Calculated properties

Ru3Pt (P-6m2) was studied in LDA, where its N(E) within ~0.2 eV of E_F equals 0.789 states/eV per atom and its mean magnitude of the group velocity on the Fermi surface equals 5.133 10⁵ m/s. Within GGA-PBEsol, damiaoite (PtIn2) is found to have a N(E) within ~0.2 eV of E_F of 0.379 states/eV per atom, a mean magnitude of the group velocity on the Fermi surface of 11.39 10⁵ m/s, a polarization-averaged intraband plasma energy of 7.809 eV and a ⟨ρλ⟩ (orientational average) of 9.469 10⁻¹⁶ Ω m². Within vdW-DF-cx, AuAgCd2 (Fm-3m) is found to have a N(E) within ~0.2 eV of E_F of 0.242 states/eV per atom, a mean magnitude of the group velocity on the Fermi surface of 14.92 10⁵ m/s, a Hill shear modulus of 27.09 GPa, an isotropic Young's modulus in the Voigt–Reuss–Hill (VRH) scheme of 75.18 GPa, an elastic modulus C11 of 118.9 GPa and an elastic modulus C12 of 107.8 GPa. CaC6 (Pm-3m) was studied in r²SCAN, where its N(E) within ~0.2 eV of E_F equals 0.475 states/eV per atom. Within GGA-PBEsol, hcp La (P63/mmc) (under biaxial strain of -0.75% in the (10-10) plane) is found to have a N(E) within ~0.2 eV of E_F of 1.756 states/eV per atom, a polarization-averaged intraband plasma energy of 5.377 eV, a ⟨ρλ⟩ (orientational average) of 8.110 10⁻¹⁶ Ω m², a strain energy per atom of 0.867 meV atom⁻¹ and a direction-averaged in-plane stress σ_ip (positive for tension) of -0.484 GPa. Within GGA-PBEsol, rock-salt YAs is found to have a N(E) within ~0.2 eV of E_F of 0.118 states/eV per atom, a polarization-averaged intraband plasma energy of 2.561 eV and a ⟨ρλ⟩ (orientational average) of 54.38 10⁻¹⁶ Ω m². A sheet of FeBr2 (two layers, parallel, Br over a deeper Br) was studied in GGA-PBEsol, where its N(E) within ~0.2 eV of E_F equals 0.902 states/eV per atom, its degree of spin polarisation around E_F equals -100 % and its maximum local spin moment equals 3.488 Bohr magnetons. rock-salt ScN (Fm-3m) (P = 6 GPa) was studied in LDA, where its N(E) within ~0.2 eV of E_F equals 0.036 states/eV per atom. Within r²SCAN, TaP2 (P6/mmm) is found to have a N(E) within ~0.2 eV of E_F of 0.590 states/eV per atom, a mean magnitude of the group velocity on the Fermi surface of 7.553 10⁵ m/s, a polarization-averaged intraband plasma energy of 9.375 eV, an unscreened plasma energy in the basal plane of 9.164 eV, a c-axis unscreened plasma energy of 9.784 eV and a ⟨ρλ⟩ (orientational average) of 5.537 10⁻¹⁶ Ω m². Within LDA (VWN), B2 MgAg (Pm-3m) is found to have a N(E) within ~0.2 eV of E_F of 0.280 states/eV per atom, a mean magnitude of the group velocity on the Fermi surface of 12.74 10⁵ m/s, a polarization-averaged intraband plasma energy of 8.533 eV and a ⟨ρλ⟩ (orientational average) of 9.085 10⁻¹⁶ Ω m². rutile-type RuO2 (under biaxial strain of +3% in the (001) plane) was studied in LDA, where its N(E) within ~0.2 eV of E_F equals 0.761 states/eV per atom, its strain energy per atom equals 22.13 meV atom⁻¹ and its direction-averaged in-plane stress σ_ip (positive for tension) equals 11.16 GPa. Within LDA, TiTaGe2 (R-3m) is found to have a N(E) within ~0.2 eV of E_F of 0.600 states/eV per atom and a mean magnitude of the group velocity on the Fermi surface of 4.028 10⁵ m/s. Within LDA, a sheet of VS2 (parallel-stacked bilayer, S on top of S) is found to have a N(E) within ~0.2 eV of E_F of 0.691 states/eV per atom. Within LDA, Zr2TaC3 (I4/mmm) is found to have a N(E) within ~0.2 eV of E_F of 0.238 states/eV per atom. rock-salt YS was studied in r²SCAN, where its N(E) within ~0.2 eV of E_F equals 0.445 states/eV per atom, its mean magnitude of the group velocity on the Fermi surface equals 8.946 10⁵ m/s, its polarization-averaged intraband plasma energy equals 6.891 eV and its ⟨ρλ⟩ (orientational average) equals 10.02 10⁻¹⁶ Ω m². Within GGA-PBEsol, purple plague (AuAl2) (Fm-3m) is found to have a N(E) within ~0.2 eV of E_F of 0.303 states/eV per atom, a mean magnitude of the group velocity on the Fermi surface of 10.88 10⁵ m/s, a polarization-averaged intraband plasma energy of 7.651 eV and a ⟨ρλ⟩ (orientational average) of 10.06 10⁻¹⁶ Ω m². TiWIrCu (P4mm) was studied in r²SCAN+SOC, where its N(E) within ~0.2 eV of E_F equals 0.667 states/eV per atom and its mean magnitude of the group velocity on the Fermi surface equals 2.643 10⁵ m/s. TaMo3 (Cmmm) was studied in GGA-PBE, where its N(E) within ~0.2 eV of E_F equals 0.482 states/eV per atom and its mean magnitude of the group velocity on the Fermi surface equals 6.859 10⁵ m/s. MoRu2Al (Fm-3m) was studied in GGA-PBEsol, where its N(E) within ~0.2 eV of E_F equals 1.120 states/eV per atom, its mean magnitude of the group velocity on the Fermi surface equals 2.335 10⁵ m/s, its Hill shear modulus equals 96.28 GPa, its isotropic Young's modulus in the Voigt–Reuss–Hill (VRH) scheme equals 257.8 GPa, its elastic modulus C11 equals 359.3 GPa and its elastic modulus C12 equals 219.6 GPa. TiVGe2 (P4/mmm) was studied in GGA-PBE, where its N(E) within ~0.2 eV of E_F equals 0.846 states/eV per atom and its mean magnitude of the group velocity on the Fermi surface equals 2.472 10⁵ m/s. Within revPBE, cubic NbC (under biaxial strain of +0.8% in the (001) plane) is found to have a N(E) within ~0.2 eV of E_F of 0.381 states/eV per atom, a mean magnitude of the group velocity on the Fermi surface of 7.868 10⁵ m/s, a strain energy per atom of 2.807 meV atom⁻¹ and a direction-averaged in-plane stress σ_ip (positive for tension) of 5.159 GPa. Within GGA-PBEsol, Hf2ZrC2N (I4mm) is found to have a N(E) within ~0.2 eV of E_F of 0.204 states/eV per atom, a Hill shear modulus of 199.3 GPa, an isotropic Young's modulus in the Voigt–Reuss–Hill (VRH) scheme of 476.6 GPa, an elastic modulus C11 of 514.9 GPa, an elastic modulus C12 of 159.2 GPa and an elastic modulus C13 of 107.9 GPa. AgAl3 (P-6m2) was studied in r²SCAN, where its N(E) within ~0.2 eV of E_F equals 0.313 states/eV per atom, its mean magnitude of the group velocity on the Fermi surface equals 10.63 10⁵ m/s, its polarization-averaged intraband plasma energy equals 8.855 eV, its unscreened plasma energy in the basal plane equals 8.796 eV, its c-axis unscreened plasma energy equals 8.972 eV and its ⟨ρλ⟩ (orientational average) equals 8.072 10⁻¹⁶ Ω m². CuAl (Pmmn) was studied in PBE+rVV10L, where its N(E) within ~0.2 eV of E_F equals 0.263 states/eV per atom and its mean magnitude of the group velocity on the Fermi surface equals 8.022 10⁵ m/s.